First-principles data

KNaMg2H3F3 [#155] was studied in r²SCAN, where its volume of the unit cell (hexagonal axes, 30 atoms) equals 363.3 Å³. Within PET-OMAD-S (machine-learned potential), Pd2AuAl [P4/mmm] is found to have a unit cell volume of 59.14 Å³ and a number of atoms in the cell of 4. Within r²SCAN, MgMoO4 [#2] is found to have a volume of the conventional unit cell of 130.8 Å³, a number of atoms in the cell of 12 and a volume per atom of 10.90 Å³. Within r²SCAN, LaYRhAl4Si2 [#129] is found to have a volume of the unit cell (Z = 2) of 351.5 Å³. Heusler Co2TiAl [#225] was studied in r2SCAN+rVV10, where its cell volume (16 atoms) equals 195.7 Å³ and its volume per atom equals 12.23 Å³. SrCaLa2CoTe2O12 [#146] was studied in PBEsol, where its unit cell volume (hexagonal axes) equals 723.6 Å³ and its number of atoms in the cell equals 57. Cd2STe [#160] was studied in r²SCAN, where its volume of the unit cell (hexagonal axes) equals 361.0 Å³ and its number of formula units Z equals 3. Within PBEsol, rock salt ThN is found to have a volume of the unit cell (8 atoms) of 134.5 Å³ and a volume per atom of 16.81 Å³. Within PBEsol, NpAu2Sn2 [#139] (remark: not the ground state) is found to have a conventional cell volume (10 atoms) of 228.5 Å³. normal spinel MgIn2O4 was studied in PBEsol+D3(BJ), where its conventional cell volume (56 atoms) equals 705.1 Å³. Within r²SCAN, Be4S3O [#215] is found to have a unit-cell volume of 97.94 Å³, a number of atoms in the cell of 8 and a volume per atom of 12.24 Å³. ZrTi2Te6 [#162] was studied in rVV10, where its unit cell volume equals 262.6 Å³ and its number of atoms in the cell equals 9. Within r2SCAN+D3(BJ), Ca3Mg [#187] is found to have a cell volume (Z = 1) of 150.0 Å³ and a volume per atom of 37.49 Å³. Within r2SCAN+U+rVV10, KCu2CrCl8 [#2] is found to have a cell volume (12 atoms) of 288.1 Å³ and a volume per atom of 24.01 Å³. Within PBEsol, RuCu2 [#164] is found to have a cell volume V (3 atoms) of 36.63 Å³. Within rev-vdW-DF2, TiSnS2Se2 [#164] is found to have a volume of the unit cell (Z = 2) of 270.6 Å³ and a volume per atom of 22.55 Å³.